Computed values

According to r2SCAN, the Sr-Pt-Zn-Ga compound SrPt2ZnGa in #119 has a heat of formation of -0.8 eV per atom.

According to r2SCAN, indium aluminum nitride (InAl2N3) in #36 has a position of the strongest Raman peak of 556 cm⁻¹, a strongest Raman peak area as % of total spectral area of 24, a scattering efficiency of the strongest Raman-active phonon of 140 ×10⁻⁹ per cm per sr, a differential Raman cross section per unit volume summed over all lines of 560 ×10⁻⁹ per cm per sr and an average high-frequency dielectric constant ε_∞ of 5.06.

At the r²SCAN+rVV10 with HSE06 band edges level, V_S in RbSbS2 in #2 (Wyck. 2i, x/a = 0.33, y/b = 0.98, z/c = 0.37) (remark: further charges may be stable) shows a zero-phonon line energy E_ZPL for capture of an electron by the defect with charge +1 of 1.68 eV, a d_FC (electron capture, initial charge state +1) of 0.63 eV, an average phonon energy for electron capture in charge state +1 of 18 meV, a Huang–Rhys factor S (lower bound, electron capture, q = +1) of 35.5, a classical NMP barrier (e⁻ capture, initial charge state +1) of 0.44 eV and an emission peak energy for radiative electron capture in charge state +1 of 1.05 eV.

At the r2SCAN level, chromium iron germanide (CrFe6Ge) in #123 shows a V_zz(Cr) of 0.09 ×10²¹ V/m², an electric field gradient asymmetry η at the chromium nucleus of 0.00, a magnitude of C_Q(Cr) of 0.331 MHz, a maximum chromium nuclear quadrupole resonance (NQR) frequency of 0.165 MHz, a V_zz(Ge) of 0.38 ×10²¹ V/m² and an electric field gradient asymmetry η at the germanium nucleus of 0.00.

At the r²SCAN+U and HSE06 level, Co3B7O13Cl in R3c (remark: signs depend on the cell's orientation) shows a piezoelectric charge coefficient d15 of -2.0 pC/N, a piezoelectric charge coefficient d22 of 1.3 pC/N, a piezoelectric charge coefficient d31 of -0.3 pC/N and a piezoelectric charge coefficient d33 of 1.5 pC/N.

According to Meep, on r²SCAN+rVV10, Sc5AsTe5 in C2/m has a polarization extinction ratio (PER) of the wire grid at 193 nm of 25.1 dB and a wire-grid polarizer transmittance at 193 nm of 28 %.

According to r²SCAN+rVV10, CsBa5Ti17NbSb24 in Fmm2 has a crystal elongation from the Wulff construction of 1.08, a flatness of the equilibrium crystal habit of 3.37, a percentage area of the main crystallographic form in the equilibrium habit of 65 %, a weighted surface energy of the Wulff shape of 0.56 J m⁻², a nanoparticle formation energy (size 5 nm) of -0.593 eV per atom and a Wulff shape sphericity Ψ of 0.70.

According to r2SCAN, the Mg-V-Ru compound MgV4Ru5 in #123 has a mean-field transition temperature T_MF of 178 K and a Θ_CW of 177 K.

According to r2SCAN, zinc silicon arsenide in #160 (at T = 300 K) has a frequency ω at which the normalized cumulative κ_L of 100 nm grains reaches 50% of 74 cm⁻¹ and a frequency ω at which the normalized cumulative κ_L of 100 nm grains reaches 90% of 149 cm⁻¹.

At the r2SCAN level, Ge5Si3 in Cm (+2% biaxial strain in the (010) plane, other dimensions held) shows a strain energy of 10.70 meV per atom and an avg. in-plane stress (+ = tension) of 3.782 GPa.

According to r²SCAN+rVV10, fluorosulfuryl azide in #9 has a heat of formation of -0.5 eV per atom.

According to r2SCAN, dilute O_C in orthorhombic dimolybdenum carbide has a dissolution energy at saturation of 1.90 eV and a misfit volume ΔV of 0.2 Å³ per solute atom.

At the r2SCAN level, NaCu4Sb2 in R-3m shows a magnitude of C_Q(Sb) of 57.3 MHz and a maximum antimony nuclear quadrupole resonance (NQR) frequency of 17.2 MHz.

At the r2SCAN level, Ta4Nb4Pd in I4/mmm shows a heat of formation of -0.1 eV per atom.

According to r2SCAN, Hf3CO4 in Pnma has an average volume per atom of 11 Å^3/atom.

According to r²SCAN+rVV10, an Ag (111) coating on rutile-type RuO2 (110) has a W_sep of 1.48 J m⁻², a work of adhesion W_ad (at most 2γ_metal) of 1.48 J m⁻², an equilibrium contact angle of 79 deg and an interfacial separation of 1.65 Å.

At the r2SCAN level, lithium nickel nitride (Li5NiN2) in #191 shows a magnetization M of 0.1 μB per atom.

At the r2SCAN level, AgCu2GeS4 in #121 shows a plasma energy ħω_p of 2.46 eV, a root-mean-square Fermi velocity of 2.33 ×10⁵ m/s, a bulk resistivity × electron mean free path of 21.4 ×10⁻¹⁶ Ω m², a minimum unscreened plasma frequency of 2.29 eV, a maximum Drude plasma frequency of 2.54 eV and an electrical resistivity times electron mean free path (ρ·λ) for transport along the best axis of 19.9 ×10⁻¹⁶ Ω m².

At the LDA level, the (10-10) surface of CoGa2Al6 in P-62m (17.8 Å film) shows an E_vac − E_F of 4.5 eV.

At the HSE06 level, sodium actinium iron selenide (NaAc2FeSe6) in #225 (remark: doubtful: it includes the strain energy of another functional's geometry) shows a heat of formation of -1.1 eV per atom.

According to r2SCAN, Sr3Pt2In3 in C2/m has a volume-normalized absorption cross section of a small nanosphere in water (400–700 nm) of 31 μm²/μm³ and a volume-normalized absorption cross section of a small nanosphere in water (700–1350 nm) of 5.6 μm²/μm³.

According to HSE06 + spin-orbit coupling, ZrGeTe4 in Cmc21 has an undoped Seebeck coefficient at 600 K of -46 μV K⁻¹ and an undoped Seebeck coefficient at 900 K of -32 μV K⁻¹.

According to r²SCAN+U+rVV10, Cs2InCrCl6 in Fm-3m has an energy above the ground-state hull of 28 meV per atom and a density of 3.68 g/cm3.

According to r²SCAN with HSE06 band edges, Ga_Si in hexagonal diamond silicon (in the growth environment that most promotes this defect) has a defect formation energy at mid-gap of 0.32 eV.

According to r2SCAN, the Sc-Fe-Cu compound Sc5FeCu4 in #123 has a spectral width of the hyperbolic regime of 0.00 eV and a ⟨ε_2^inter⟩ (800–2500 nm) of 24.

At the r2SCAN level, CuAl in Cmcm shows a spectral width of the hyperbolic regime of 0.00 eV and a ⟨ε_2^inter⟩ (800–2500 nm) of 27.

At the HSE06 level, C12H11NO3 in #7 shows a calculated E_g (direct) of 4.44 eV and a calculated E_g (with SOC) of 4.15 eV.

According to r2SCAN, cobalt aluminum germanide (Co6AlGe) in #123 has a spectral width of the hyperbolic regime of 0.00 eV and a ⟨ε_2^inter⟩ (800–2500 nm) of 32.

According to r2SCAN, Cs3V5O14 in P31m has a V_zz(Cs) of 3.31 ×10²¹ V/m², an electric field gradient asymmetry η at the cesium nucleus of 0.86, a magnitude of C_Q(Cs) of 0.274 MHz and a maximum cesium nuclear quadrupole resonance (NQR) frequency of 0.054 MHz.

According to r²SCAN, quasi-harmonic to first order, magnesium zirconium oxide (Mg2ZrO4) in #12 has a mean linear thermal expansion coefficient at 300 K from r2SCAN of 7.6 ppm/°C, a r²SCAN mean coefficient of linear thermal expansion (CLTE) between 300 and 1000 K of 9.3 ppm/°C, a thermodynamic Gruneisen parameter γ_th at T = 300 K from the r2SCAN meta-GGA of 1.29 and an isochoric temperature derivative of pressure at 300 K from r2SCAN of 3.07 MPa/K.

According to r2SCAN, lanthanum manganese nitride (La3MnN5) in #140 has an average volume per atom of 15 Å^3/atom.

According to HSE06, V_Te in Nb3Sb2Te5 in #217 (8c site (0.34, 0.34, 0.34)) has a charge-state transition level (1−/2−) referenced to the VBM of 1.04 eV, a charge-state transition level (1−/2−) under the CBM of 0.21 eV, a charge-state transition level (2−/3−) referenced to the VBM of 1.09 eV and a charge-state transition level (2−/3−) under the CBM of 0.16 eV.